First-principles data

Task: estimate the r2SCAN+rVV10 result for Si–B–C glass (19 at.% Si, 17 at.% B and 64 at.% C, density 2.982 g/cm³) (remark: a learned potential made the glass).
Answer: vibrational entropy at 300 K 0.876 k_B per atom and zero-point energy 134 meV/atom

Q: What does r2SCAN give for MgNiPd14 (Amm2)?
A: The energy above hull is 35 meV/atom, the cohesive energy is 4.09 eV/atom, the states at Fermi level is 1.04 per eV per atom, the unenhanced Sommerfeld coefficient is 39.2 mJ/(mol K²) and the density is 11.02 g/cm³.

Q: What does r2SCAN give for CaFeZr2N4 (Cmcm)?
A: The energy above hull is 48 meV/atom, the cohesive energy is 6.05 eV/atom, the states at Fermi level is 0.27 per eV per atom, the unenhanced Sommerfeld coefficient is 5.20 mJ/(mol K²) and the density is 5.52 g/cm³.

Task: estimate the r2SCAN result for HfNiCuAl (P-3m1).
Answer: energy above hull 7 meV/atom, cohesive energy 5.14 eV/atom, states at Fermi level 0.44 per eV per atom, unenhanced Sommerfeld coefficient 4.16 mJ/(mol K²), density 9.32 g/cm³ and formation energy with spin-orbit coupling -0.518 eV/atom

Task: estimate the r2SCAN result for Ca3Ga2Si3O12 (Ia-3d).
Answer: isochoric heat capacity (50 K) 24 J/(mol K), isochoric heat capacity (100 K) 106 J/(mol K), isochoric heat capacity (200 K) 256 J/(mol K), isochoric heat capacity (298 K) 342 J/(mol K), isochoric heat capacity (600 K) 444 J/(mol K) and isochoric heat capacity (1000 K) 478 J/(mol K)

Q: What does r2SCAN, harmonic give for Co2ZnGe (Fm-3m)?
A: The ratio of the lowest phonon gap's upper edge to its lower (1 if there is no gap) by r2SCAN is 1, the zero-point energy by r2SCAN is 35.5 meV per atom and the vibrational entropy at 298 K by r2SCAN is 116.8 J/(mol K).

Task: estimate the r2SCAN result for EuZnAsF (P4/nmm).
Answer: isochoric heat capacity (50 K) 33.6 J/(mol K), isochoric heat capacity (100 K) 66.4 J/(mol K), isochoric heat capacity (200 K) 88.4 J/(mol K), isochoric heat capacity (298 K) 94.4 J/(mol K), isochoric heat capacity (600 K) 98.4 J/(mol K) and isochoric heat capacity (1000 K) 99.2 J/(mol K)

Task: estimate the r2SCAN result for Zr6Fe2In (Immm).
Answer: energy above hull 136 meV/atom, cohesive energy 5.16 eV/atom, states at Fermi level 0.88 per eV per atom, unenhanced Sommerfeld coefficient 18.72 mJ/(mol K²) and density 6.87 g/cm³